Calculated properties

With r2SCAN meta-GGA, we obtain for KTl7U2O10 (Pm) a magnetization M of 0.00 μ_B/atom.

Calculations on ScZrFeSi2 (C2/m) with r2SCAN meta-GGA yield a magnetization M of 0.00 μ_B/atom.

With AM05, we obtain for ZrVAs2 (P63mc) (remark: not the ground state) a magnetization M of 0.35 μ_B/atom.

With MGGAC, we obtain for RuMnPt3Ni (P4mm) (2 GPa) (remark: doubtful) a magnetization M of 0.74 μ_B/atom.

With LDA+U, we obtain for MnRe2O8 (P-3m1) (remark: not the ground state) a magnetization M of 0.45 μ_B/atom.

With r2SCAN meta-GGA, we obtain for NiIr3 (Cmmm) a magnetization M of 0.54 μ_B/atom.

Calculations on Cu3POSe3 (Cm) with HSE06 hybrid DFT yield a magnetization M of 0.00 μ_B/atom.

With r2SCAN+rVV10, we obtain for La3MnBi5 (P63/mcm) a magnetization M of 0.43 μ_B/atom.

With r2SCAN meta-GGA, we obtain for RuCoSi (P4/nmm) a magnetization M of 0.58 μ_B/atom.

With r2SCAN meta-GGA, we obtain for W2MnB2 (Immm) a magnetization M of 0.41 μ_B/atom.

Calculations on TaCo4Al3 (I4/mmm) with r2SCAN meta-GGA yield a magnetization M of 0.28 μ_B/atom.

Calculations on KSiAsTe (Pca21) with r2SCAN meta-GGA yield a magnetization M of 0.00 μ_B/atom.

Calculations on Y3Cr8Al28 (C2/m) with r2SCAN meta-GGA yield a magnetization M of 0.00 μ_B/atom.

Calculations on RbBiInF6 (F-43m) with r2SCAN meta-GGA yield a magnetization M of 0.00 μ_B/atom.

Calculations on Cu4Ge2HI4Br (P3m1) with HSE06+D3 yield a magnetization M of 0.00 μ_B/atom.

With r2SCAN+U+rVV10, we obtain for Gd2W4O15 (P-1) (remark: the magnetic order is undecided) a magnetization M of 0.67 μ_B/atom.

With MS-B86bl, we obtain for Ag2Co5Cu (Cmmm) a magnetization M of 1.12 μ_B/atom.

Calculations on YNi2P2 (I4/mmm) with r2SCAN meta-GGA yield a magnetization M of 0.00 μ_B/atom.

With r2SCAN meta-GGA, we obtain for Ti8AlB18 (P6/mmm) a magnetization M of 0.00 μ_B/atom.

With r2SCAN meta-GGA, we obtain for W2Cr3Mn (R-3m) a magnetization M of 0.00 μ_B/atom.

Calculations on AgNb2F12 (P-1) with r2SCAN+rVV10 yield a magnetization M of 0.07 μ_B/atom.

With r2SCAN meta-GGA, we obtain for K3AlGe2Ta4O17 (C2/m) a magnetization M of 0.00 μ_B/atom.

Calculations on Co2Cu2Al (I4/mmm) with HSE06 hybrid DFT yield a magnetization M of 0.72 μ_B/atom.

Calculations on Fe7Mn (Im-3m) with r2SCAN meta-GGA yield a magnetization M of 2.77 μ_B/atom.